Calculated properties

compound, space group, system, theory, remark, result
tetragonal LaSrSi4(100), "I-4m2, tetragonal", thickness t = 4.4 Å, r2SCAN, -, mean nearest-neighbour distance 2.543 Å; extent of the slab's atomic coordinates along the surface normal 3.126 Å; minimum nearest-neighbour distance 2.297 Å
tetragonal BiPdMg2(110), "P4/mmm, tetragonal", thickness t = 9.3 Å, r2SCAN, -, mean nearest-neighbour distance 2.802 Å; extent of the slab's atomic coordinates along the surface normal 7.706 Å; minimum nearest-neighbour distance 2.561 Å
rhombohedral ZrNiF6, "R-3m, rhombohedral", keeping the PdZrF6 lattice, PBEsol, doubtful, mean nearest-neighbour distance 2.046 Å; average of the 6 shortest interatomic distances from the Ni site 2.075 Å
monoclinic Ni5RhTi6(100), "C2/m, monoclinic", thickness t = 6.4 Å, PBEsol, -, mean nearest-neighbour distance 2.501 Å; extent of the slab's atomic coordinates along the surface normal 4.381 Å; minimum nearest-neighbour distance 2.403 Å